DFT results

TiMoCrMn in F-43m by r2SCAN meta-GGA → magnetic moment per formula unit 0.8 μB